Y6FeAl2 (space group P-62m)
functional: r²SCAN
states at the Fermi level per eV per atom of its element (Y 4d): 0.69
states at the Fermi level per eV per atom of its element (Fe 3d): 0.47
states at the Fermi level per eV per atom of its element (Al 3p): 0.47

CrCo4Ni (space group P4/mmm)
functional: r²SCAN
states at the Fermi level per eV per atom of its element (Cr 3d): 1.32
states at the Fermi level per eV per atom of its element (Co 3d): 0.73
states at the Fermi level per eV per atom of its element (Ni 3d): 0.64

YRhCu (space group P-6m2)
functional: r²SCAN
states at the Fermi level per eV per atom of its element (Y 4d): 0.35
states at the Fermi level per eV per atom of its element (Rh 4d): 0.62
states at the Fermi level per eV per atom of its element (Cu 3d): 0.19

Rh2PdIn3 (space group P4/mmm)
functional: r²SCAN
states at the Fermi level per eV per atom of its element (Rh 4d): 0.61
states at the Fermi level per eV per atom of its element (Pd 4d): 0.24
states at the Fermi level per eV per atom of its element (In 5s): 0.035
states at the Fermi level per eV per atom of its element (In 5p): 0.24